Within r2SCAN, Zr21Nb7C28N (space group P1) (no spin) is found to have a crystal density of 6.81 g/cm³, a cohesive energy of the solid of 7.60 eV per atom and an electronic DOS g(EF) of 0.23 per eV per atom.